Q: What does MEAM (force field) give for CsCl-type PdAl?
A: The volume of the conventional unit cell is 26.47 Å³ and the number of formula units Z is 1.